Calculated properties

Formula & Symmetry & Method & Result \\
\hline
FePt$_5$ & Amm2 & r²SCAN & cell volume (Z = 2) 179.8 Å³ \\
GdZrF$_7$ & P2$_1$ & r²SCAN & cell volume 287.6 Å³; number of atoms in the cell 18; volume per atom 15.98 Å³ \\
Ti$_3$NbC$_4$ & Pm$\bar{3}$m & r²SCAN & unit cell volume 83.52 Å³; number of formula units Z 1 \\
IST & Immm & r²SCAN & unit cell volume 352.6 Å³; number of formula units Z 2 \\
Hf$_3$ZnC$_2$Bi & R3m & r²SCAN & conventional cell volume (hexagonal axes, Z = 3) 359.5 Å³; volume per atom 17.12 Å³ \\
TeS & P63mc & SCAN+rVV10 & cell volume 151.1 Å³; number of formula units Z 2; volume per atom 37.77 Å³ \\
barium selenite & P2$_1$/m & r²SCAN & volume of the conventional unit cell 174.6 Å³; number of formula units Z 2 \\
TiV2S7 & P-1 & r2SCAN+rVV10 & volume of the conventional unit cell (Z = 4) 738.4 Å³ \\
Ir7Ge2Si2 & P3m1 & LDA & volume of the conventional unit cell (11 atoms) 161.6 Å³; volume per atom 14.69 Å³ \\
NbMo$_2$W & Ama2 & r2SCAN+SOC & unit cell volume 264.0 Å³; number of formula units Z 4 \\
Ti6AgSn2 & P-62m & optB86b-vdW & unit-cell volume 163.9 Å³; number of formula units Z 1 \\
GeS2 & I-42d & r²SCAN & conventional cell volume (Z = 4) 290.5 Å³; volume per atom 24.21 Å³ \\